Simulation summary

Compound	Space group	Case	Functional	Remark	Defect formation energy [eV]
tetragonal Zr12HfMg3	P4/mmm	neutral Hf_i, 32-atom cell, from the pure elements	r2SCAN	-	4.01
monoclinic PdYAs2	C2/m	neutral V_As (4-fold site), 32-atom cell, from the pure elements	TM	doubtful: it includes the strain energy of another functional's geometry	1.97
tetragonal Co2SrN2	I4/mcm	neutral B_i, 30-atom cell, from the pure elements	SevenNet-l3i5 (machine-learned potential)	-	0.07
In5GaP6	P3m1	neutral Ga-on-P antisite (site 1 of 6), 36-atom cell, from the pure elements	PET-OMat-S+D3(BJ) (machine-learned potential)	-	2.10
Mg2RhBiO6	R3	neutral Mg interstitial, 40-atom cell, from the pure elements	r2SCAN	doubtful	-3.10
monoclinic AlTlI4	P21/c	neutral V_I (site 2 of 4), 24-atom cell, from the pure elements	HSE06	-	2.65
trigonal MoTaS3Se	P-3m1	neutral V_S (site 1 of 3), 36-atom cell, from the pure elements	rev-vdW-DF2	doubtful: it includes the strain energy of another functional's geometry	3.66
SrMg2Rh	R3m	neutral Rh-on-Mg antisite (site 2 of 2), 32-atom cell, from the pure elements	r2SCAN	-	0.33